DFT results

- hexagonal Tb3Co11B4 in P6/mmm, #191: r²SCAN V/N 11.8 Å^3/atom
- tetragonal Mg2NiRh5B2 in P4/mbm, #127: r²SCAN V/N 12.4 Å^3/atom
- BeCdSi2P4 in I-4: r²SCAN V/N 18.9 Å^3/atom
- triclinic Ba7PdW8O32 in P1, #1: B3LYP V/N 17.5 Å^3/atom